Calculated properties

Calculations on SnSr4Te5 (I4/mmm, tetragonal) with r2SCAN+SOC yield a VB spin splitting of 0.00 meV, a valence-band spin-splitting strength αv of 0.00 eV Å, a CB spin splitting of 0.00 meV and a conduction-band spin-splitting coefficient α of 0.00 eV Å.